Simulation summary

CdZnSe2 (cadmium zinc selenide) [#115], (001) surface plane, top layer a half layer of Zn, then Se, from the bulk band edges by hybrid DFT (HSE06) → surface EA 4.12 eV
SrSn2Se3 (strontium tin selenide), (010)-cut slab, about 11 Å thick, orientation given in the ordered crystal's axes, with tellurium in place of the outermost selenium by optB88-vdW → EA 3.93 eV
Mg14CdZnO16 (magnesium cadmium zinc oxide) [#47], (100) surface plane, top layer Mg8O8, then Mg6CdZnO8, from the bulk band edges by DFT (r2SCAN) → surface EA 0.92 eV
SrAg2GeS4 [I222], (001) surface, 11.4 Å film by DFT (LDA) → surface EA 4.37 eV
Sr2CdO3 (strontium cadmium oxide) [#164], (10-10) surface plane, d_slab = 12.3 Å by DFT (r2SCAN) → surface EA 2.16 eV
GaAlN2 (gallium aluminum nitride) [#26], (100) surface plane, top layer GaN, then AlN, from the bulk band edges by hybrid DFT (HSE06) → surface EA 2.38 eV
MnSn4Te5 (manganese tin telluride) [#79], (110) surface plane, top layer Sn, then Te, from the bulk band edges by hybrid DFT (HSE06) → surface EA 3.84 eV
AlAsSiS, In substituting for Al in a sheet, 1 in 12 by PBEsol+D3(BJ) (remark: doubtful) → EA 3.95 eV
RbAuCdS2 (rubidium gold cadmium sulfide) [#54], (001) surface plane, d_slab = 7.0 Å by DFT (r2SCAN) → surface EA 2.59 eV
SrRhTeO6 [P-31c], (10-10) surface, ending in Te (out of RhTe) over half a plane of O, half a plane of O, Rh (out of RhTe) and Sr2O4, from the bulk band edges by DFT (r2SCAN) → surface EA 5.27 eV
barium metatantalate [#51], (001) surface plane, top layer 2 O, then Ta2O2, from the bulk band edges by hybrid DFT (HSE06) → surface EA 3.35 eV
Mg(NH3)(H5BN)2 [P21/c], (110) surface, ending in half a plane of H over half a plane of H, HB, 2 H (out of H2B), half a plane of N2H4, half a plane of H, half a plane of N2H4, B (out of H2B), half a plane of H, 2 H, 2 H, MgN2, half a plane of H and MgH2, from the bulk band edges by r2SCAN+rVV10 → surface EA 1.22 eV
K3NaP2O6F2 [P-3m1], (10-10) surface, ending in half a plane of KNa over 2 O, from the bulk band edges by hybrid DFT (HSE06) → surface EA -0.76 eV
Tl2MnSiSe4 [#121], (100) surface plane, d_slab = 7.9 Å by vdW-DF-cx (remark: not the ground state) → surface EA 4.89 eV
WTeO6 [#148], (10-10) surface plane, top layer 2 O, then WTeO2, from the bulk band edges by DFT (r2SCAN) → surface EA 6.98 eV
potassium hexafluoroarsenate [#166], (11-20) surface plane, top layer 2 F, then KAsF2, from the bulk band edges by hybrid DFT (HSE06) → surface EA 3.28 eV
Mg7NiO8 [P4/mmm], (001) surface, ending in Mg2O2 over Mg2O2 and Mg2O2, from the bulk band edges by hybrid DFT (HSE06) → surface EA 0.33 eV
potassium aurate [#47], (011) surface plane, top layer O, then KAu, from the bulk band edges by hybrid DFT (HSE06) → surface EA 3.16 eV
AgCuAl2Te4 (silver copper aluminum telluride) [#121], (100) surface plane, d_slab = 15.2 Å by HSEsol → surface EA 4.40 eV
cesium dibromoiodide [#166], (11-20) surface plane, d_slab = 16.1 Å by r2SCAN+SOC → surface EA 3.89 eV
RbAuC2 (rubidium gold carbide) [#123], (110) surface plane, d_slab = 6.3 Å by DFT (LDA) → surface EA 2.30 eV
BaAu2Se2 [I41/amd], (110) surface, ending in half a plane of Au over BaSe2, from the bulk band edges by hybrid DFT (HSE06) → surface EA 3.78 eV
Pb3SI3Br [#11], (10-1) surface plane, top layer I (out of PbIBr), then PbBr (out of PbIBr) and Pb, from the bulk band edges by r2SCAN+rVV10 → surface EA 3.99 eV
Mg8SiSn3, (111)-cut slab, thickness ~12 Å, Zn replacing the outermost Mg atoms by DFT (r2SCAN) → EA 4.38 eV